DFT results

DFT-r2SCAN run on ScGaN2 (#166) finished: mass density = 5.71 g/cm^3, energy relative to competing phases = 273 meV/atom, energy of cohesion = 5.25 eV atom⁻¹
r2SCAN+rVV10 run on CoGeOS (P21/m) (remark: elastically unstable) finished: mass density = 4.37 g/cm^3
vdW-DF-cx run on NaSH (#129) finished: mass density = 1.55 g/cm^3, energy relative to competing phases = 44 meV/atom; vs experiment: NaSH (R-3m): density = 1.79 g/cm³ (given as specific gravity)
DFT-r2SCAN run on RbLaRu4As4 (P4/mmm) finished: mass density = 7.28 g/cm^3, energy relative to competing phases = -5 meV/atom, energy of cohesion = 4.82 eV atom⁻¹, D(E_F) = 0.37 per eV per atom
r2SCAN+U run on LaTi3O6 (#193) finished: mass density = 4.80 g/cm^3, energy relative to competing phases = 181 meV/atom
DFT-r2SCAN run on BiTa7O19 (P6322) (remark: elastically unstable) finished: mass density = 8.72 g/cm^3
r2SCAN+rVV10 run on Bi4Te5S (#166) finished: mass density = 7.48 g/cm^3, energy relative to competing phases = 1 meV/atom, energy of cohesion = 2.88 eV atom⁻¹
DFT-r2SCAN run on LiGa2Ge2 (#156) finished: mass density = 4.96 g/cm^3, energy of cohesion = 3.15 eV atom⁻¹, D(E_F) = 0.32 per eV per atom
DFT-r2SCAN run on Ba2ZnOsO6 (#225) finished: mass density = 7.85 g/cm^3, energy relative to competing phases = -14 meV/atom, energy of cohesion = 5.22 eV atom⁻¹, D(E_F) = 0.54 per eV per atom
DFT-r2SCAN run on Ti6CoNi5 (C2/m) finished: mass density = 6.62 g/cm^3
r2SCAN+D4 run on Zr5As2Te4 (R-3m) finished: mass density = 6.86 g/cm^3, energy relative to competing phases = 14 meV/atom, D(E_F) = 0.28 per eV per atom
r2SCAN+U run on SrMnF5 (#15) (remark: elastically unstable) finished: mass density = 3.94 g/cm^3
DFT-PBEsol run on ReFeCo (#156) finished: mass density = 13.76 g/cm^3, ⟨d_NN⟩ = 2.493 Å, unit cell dimension a = 2.607 Å, cell parameter along the c axis = 6.173 Å, mean Co-site bond distance (CN = 12) = 2.563 Å
DFT-r2SCAN run on TiTa2Si2N6 (#166) finished: mass density = 7.93 g/cm^3, energy of cohesion = 6.71 eV atom⁻¹, D(E_F) = 0.09 per eV per atom
DFT-r2SCAN run on KCaGd2ScHfO8 (#113) finished: mass density = 6.14 g/cm^3, energy relative to competing phases = 57 meV/atom, energy of cohesion = 6.59 eV atom⁻¹
r2SCAN+U+rVV10 run on CrSn2O6 (Pca21) finished: mass density = 6.52 g/cm^3, energy relative to competing phases = 44 meV/atom, D(E_F) = 0.07 per eV per atom